At the DFT (r2SCAN) level, Ag₂O₆PtTl₂ (space group No. 12) shows an energy above hull of 65 meV/atom, a cohesive energy of 3.55 eV/atom, a density of 8.58 g/cm³ and a formation energy with spin-orbit coupling of -0.571 eV/atom.
According to r2SCAN+rVV10, H₄NNiSe₄W (space group No. 1) has an energy above hull of 43 meV/atom, a cohesive energy of 3.85 eV/atom, a density of 5.08 g/cm³ and a formation energy with spin-orbit coupling of -0.364 eV/atom.
According to DFT (r2SCAN), O₈P₂ScSr (space group No. 12) has an energy above hull of 105 meV/atom, a cohesive energy of 5.81 eV/atom and a density of 3.24 g/cm³.
At the DFT (r2SCAN) level, Ba₂N₂O₁₁Ti₆ (space group No. 8) shows an energy above hull of 17 meV/atom, a cohesive energy of 6.57 eV/atom and a density of 4.71 g/cm³.
According to r2SCAN+U, F₆HgNi (space group No. 148) has an energy above hull of 0.0 meV/atom, a density of 6.16 g/cm³ and a formation energy with spin-orbit coupling of -1.601 eV/atom.
At the r2SCAN+rVV10 level, Br₆CdRb₂Tl₂ (space group No. 12) shows an energy above hull of 62 meV/atom, a cohesive energy of 2.82 eV/atom, a density of 4.82 g/cm³ and a formation energy with spin-orbit coupling of -1.281 eV/atom.
At the r2SCAN+rVV10 level, KMnSb (space group No. 129) shows an energy above hull of 0.0 meV/atom, a cohesive energy of 2.94 eV/atom, a density of 4.13 g/cm³ and a formation energy with spin-orbit coupling of -0.543 eV/atom.
At the r2SCAN+rVV10 level, Ba₂Bi₂Mg₂Sb (space group No. 12) shows an energy above hull of 107 meV/atom, a cohesive energy of 3.12 eV/atom, a density of 5.79 g/cm³ and a formation energy with spin-orbit coupling of -0.830 eV/atom.
According to DFT (r2SCAN), NOU (space group No. 62) has an energy above hull of 0.0 meV/atom, a cohesive energy of 6.99 eV/atom, a density of 11.6 g/cm³ and a formation energy with spin-orbit coupling of -2.669 eV/atom.
At the DFT (r2SCAN) level, AuIrS₂ (space group No. 166) shows an energy above hull of 0.0 meV/atom, a cohesive energy of 4.55 eV/atom, a density of 9.79 g/cm³ and a formation energy with spin-orbit coupling of -0.431 eV/atom.
At the DFT (r2SCAN) level, Ag₂GeMgS₄ (space group No. 82) shows an energy above hull of 3 meV/atom, a cohesive energy of 3.55 eV/atom and a density of 4.09 g/cm³.
According to DFT (r2SCAN), Ba₂Cu₂F₁₂Fe (space group No. 2) has an energy above hull of 0.0 meV/atom, a cohesive energy of 4.47 eV/atom and a density of 5.04 g/cm³.